With r²SCAN, we obtain for yttrium hafnium niobium nitride (Y2HfNbN4) [P2/m, monoclinic] a permittivity at 633 nm (ε1) of -7.1 and a permittivity at 633 nm (ε2) of 5.9.